Q: What does r2SCAN meta-GGA give for HfAg (P4/nmm)?
A: The ρλ product along the least favorable axis is 19.2 ×10⁻¹⁶ Ω m².

Task: estimate the r²SCAN+U shifted to the HSE06 gap result for CrMgO7P2 (No. 5).
Answer: direct optical absorption onset E_onset at 1 μm⁻¹ 4.32 eV, computed E_onset − Eg 0.18 eV, direct optical absorption onset E_onset at 10 μm⁻¹ 8.25 eV, 589 nm absorption coefficient due to k-conserving transitions 0.00 per μm and ideal solar cell efficiency for a 0.5 μm thick absorber with direct absorption only 0.0 %

Task: estimate the r²SCAN+rVV10 with HSE06 band edges result for Se vacancy in Al2TeSe2 (I41md).
Answer: number of unpaired spins in charge state +2 0.00, number of unpaired spins in charge state 0 0.00, number of unpaired spins in charge state -1 1 and number of unpaired spins in charge state -2 0.00

Q: What does r²SCAN + SOC give for Rb2SSeSiTe (No. 12)?
A: The spin splitting of the valence band is 0.00 meV, the valence-band linear Rashba/Dresselhaus spin-splitting coefficient is 0.00 eV Å, the magnitude of the conduction-band spin splitting is 0.00 meV and the spin-splitting strength α in the conduction band is 0.00 eV Å.

Task: estimate the r²SCAN+rVV10 result for Br6ClNb3S (No. 156).
Answer: energy above the convex hull 7 meV/atom, crystal binding energy relative to isolated atoms 4.31 eV/atom and ρ 5.02 g/cm^3

Task: estimate the r²SCAN + SOC result for Ba3O4Zn (No. 167).
Answer: spin splitting of the valence band 0.00 meV, valence-band linear Rashba/Dresselhaus spin-splitting coefficient 0.00 eV Å, magnitude of the conduction-band spin splitting 0.00 meV and spin-splitting strength α in the conduction band 0.00 eV Å

Q: What does r²SCAN + SOC give for Ti2MnFePt2Ga2 (P-4m2)?
A: The local orbital moment on Ti for spin quantisation along the c axis is -0.006 Bohr magnetons and the Ti orbital moment for magnetization along the a axis is 0.002 Bohr magnetons.

Q: What does r²SCAN+rVV10 with HSE06 band edges give for P63mc ZnS(0001)A [4H polytype] on P-3m1 AgScSe2(10-10)?
A: The valence-band offset (ZnS minus AgScSe2) is -1.74 eV and the conduction-band offset (ZnS minus AgScSe2) is 0.352 eV.

Task: estimate the r²SCAN+rVV10 with HSE06 band edges result for HfS2 on In2Se3-oct.
Answer: conduction-band offset (HfS2 minus In2Se3-oct) 0.540 eV

Q: What does DFT-LDA give for CaNaSb (No. 216) (constrained to the NaCaAs lattice)?
A: The computed VBM–CBM gap is 1.5 eV.

Q: What does HSE06 hybrid DFT give for Ge4MoSi4WZr2 (No. 21) (remark: without LO-TO splitting)?
A: The highest phonon wavenumber at q = 0 (without LO–TO splitting) is 413 cm^-1.

Task: estimate the PET-OMat-S (machine-learned potential) result for HT-GePtTi (No. 62).
Answer: bulk modulus B0 168 GPa

Q: What does DFT (PBEsol) give for Mg3NiRh2 (No. 65)?
A: The magnetic moment per atom is 0.0 μ_B/atom.

Task: estimate the r2SCAN meta-GGA result for F6RhZn (No. 148).
Answer: slope of ω(P) for the highest-energy phonon 2.4 cm-1/GPa, Grüneisen constant of the highest-frequency vibration 0.14, minimum mode Grüneisen parameter for frequencies at or above 50 cm-1 -0.2 and modulus of volume elasticity 35 GPa

Task: estimate the Boltzmann equation in the hybrid HSE06, with Ga's mass set to 38 result for GaPSc2 (No. 63) (temperature: 300, mass of: Ga, mass: 38.0) (remark: without scattering by electrons; metallic, and in good metals electrons carry most of the heat; the lattice part leaves out scattering by electrons, so may be too high).
Answer: average κL at room temperature (HSE06 BTE, one element's mass modified) 14.12 W/m-K, lattice thermal conductivity along the most conductive direction at room temperature from the Boltzmann transport equation (HSE06, atomic mass of one element changed) 19.45 W/m-K, smallest eigenvalue of κ_lat (HSE06, phonon BTE, T = 300 K, one element's mass altered) 6.69 W/m-K, κph along the most conductive direction divided by κph along the least conductive at room temperature (Peierls–Boltzmann equation, HSE06, one element's mass artificially changed) 2.91, average isotopically pure lattice thermal conductivity at room temperature (BTE, HSE06, atomic mass of one element changed) 14.21 W/m-K and a-axis phonon thermal conductivity κph at room temperature from HSE06 Boltzmann transport with one element's mass artificially changed 16.21 W/m-K

Q: What does r2SCAN meta-GGA give for Pd3BiAs (Immm)?
A: The electron occupation of the 4d subshell per palladium atom is 9.2, the band center ε_4d − EF of occupied Pd states is -3.27 eV, the electron occupation of the 6s subshell per bismuth atom is 1.8, the band center ε_6s − EF of occupied Bi states is -11.07 eV, the electron occupation of the 6p subshell per bismuth atom is 3.1 and the band center ε_6p − EF of occupied Bi states is -3.25 eV.

Q: What does HSE06 hybrid DFT give for Rb2PuTa2O7 (I4/mmm)?
A: The computed VBM–CBM gap is 0.0 eV.

Task: estimate the r²SCAN+rVV10 result for K3AsSe4 (Pnma).
Answer: b-axis electron effective mass 0.41 m_0, electron mass parallel to the a-axis 1.2 m_0 and me* along c 1.6 m_0

Q: What does r2SCAN meta-GGA give for CoP3Si3 (No. 4)?
A: The energy above the convex hull is 0.0 meV/atom, the crystal binding energy relative to isolated atoms is 4.45 eV/atom and the ρ is 3.65 g/cm^3.

Q: What does r²SCAN+rVV10 give for NaInTeSe (Cc)?
A: The energy above the convex hull is 32 meV/atom, the crystal binding energy relative to isolated atoms is 3.09 eV/atom, the ρ is 4.55 g/cm^3 and the SOC-corrected formation energy is -0.836 eV/atom.

Task: estimate the r²SCAN with HSE06 band edges result for a Ti vacancy in Ba3O7Ti2 (No. 42) (remark: further charges may be stable).
Answer: zero-phonon transition energy for electron capture by the q = -3 defect 2.16 eV, Franck-Condon shift dFC for capture of an electron by a center of charge -3 0.70 eV, average phonon energy ⟨ħω⟩ for electron trapping at a defect of charge -3 39 meV, lower bound on the HR factor for electron capture at charge -3 17.7, classical ΔEb for nonradiative electron capture at charge -3 0.77 eV and emission maximum assuming radiative electron capture by a center of charge -3 1.47 eV

Task: estimate the r²SCAN+rVV10 shifted to the HSE06 gap result for Br5Na2Sb (No. 5).
Answer: computed E_onset − Eg 0.06 eV, direct optical absorption onset E_onset at 10 μm⁻¹ 2.06 eV and ideal solar cell efficiency for a 0.5 μm thick absorber with direct absorption only 21.1 %

Task: estimate the r²SCAN+rVV10 shifted to the HSE06 gap result for IPrS (No. 166) (remark: 4f levels left out).
Answer: direct optical absorption onset E_onset at 1 μm⁻¹ 3.61 eV, computed E_onset − Eg 0.33 eV, direct optical absorption onset E_onset at 10 μm⁻¹ 4.15 eV, 589 nm absorption coefficient due to k-conserving transitions 0.00 per μm and ideal solar cell efficiency for a 0.5 μm thick absorber with direct absorption only 0.7 %

Q: What does r2SCAN meta-GGA give for AsCd2P3Si2 (No. 5) (remark: signs depend on the cell's orientation)?
A: The piezoelectric matrix element d14 (strain-charge form) is -1.6 pC/N, the piezoelectric matrix element d16 (strain-charge form) is -0.8 pC/N, the piezoelectric matrix element d21 (strain-charge form) is -1.6 pC/N, the piezoelectric matrix element d22 (strain-charge form) is 0.1 pC/N, the piezoelectric matrix element d23 (strain-charge form) is 1.5 pC/N and the piezoelectric matrix element d25 (strain-charge form) is 1.0 pC/N.